Simulation summary

AM05 gives CdHgTe2 (P3m1) a unit cell volume of 140.3 Å³ and a number of formula units Z of 1. PET-OMAD-S (machine-learned potential) gives TaVCu (Cmmm) a unit cell volume of 168.3 Å³ and a number of atoms in the cell of 12. DFT-r2SCAN gives BaRh2GeAs (I4mm) a unit cell volume of 216.3 Å³ and a number of atoms in the cell of 10. PET-OMat-S (machine-learned potential) gives Lu3Ni2O6 (I4/mmm) a unit cell volume (Z = 2) of 253.8 Å³. SevenNet-l3i5 (machine-learned potential) gives Fe2Co4InAl (R-3m) a unit cell volume (hexagonal axes) of 300.4 Å³ and a number of atoms in the cell of 24. r²SCAN+rVV10 predicts that TbSbTe (P4/nmm) has a unit cell volume of 168.1 Å³ and a number of formula units Z of 2. r²SCAN+rVV10 gives AcGaF6 (R-3) a unit cell volume (hexagonal axes) of 294.2 Å³ and a number of formula units Z of 3. DFT-r2SCAN predicts that Ba2AuGeSi2 (Fmmm) has a unit cell volume (Z = 8) of 1284 Å³. r²SCAN+SOC predicts that Ta2Pb (I4/mmm) has a unit cell volume (6 atoms) of 118.1 Å³. DFT-HSE06 gives Co3GeAl2 (P4/mmm) a unit cell volume of 69.72 Å³ and a number of atoms in the cell of 6. SevenNet-0 (machine-learned potential) gives NaCuC2 (P4/mmm) a unit cell volume (Z = 1) of 72.99 Å³ and a volume per atom of 18.25 Å³. optB86b-vdW gives ordered Sn0.5Ge0.5F2 (P21) a unit cell volume (12 atoms) of 196.9 Å³ and a volume per atom of 16.41 Å³.